Calculated properties

## tetragonal Sr-Mg-Al compound Sr₅Mg₄Al (P4/mmm)
r2SCAN results
mean Bader basin volume (Sr): 24.8 Å³
mean Bader basin volume (Mg): 46.5 Å³
mean Bader basin volume (Al): 46.1 Å³